r²SCAN predicts that LaCrS3 [#62] (calculated at 300 K) has a lattice thermal conductivity κL of an individual 100 nm crystallite along the a axis of 2.2 W/(m·K), a lattice thermal conductivity along the b axis within a single 100 nm grain of 5.7 W/(m·K) and an intragranular κ_lat along the c axis (grain size 100 nm) of 2.3 W/(m·K).
HSE06 predicts that Cd2SnSeTe2 [#71] has a theoretical energy band gap of 0.00 eV.
PBEsol gives the (11-20) surface of Mg2HgZnS4 [P3m1] (4.0 Å film) an E_vac − E_VBM of 6.26 eV.
r²SCAN+U predicts that Ba7CoV6O21Cl4 [#63] has an electron effective mass of 15.00 m_e.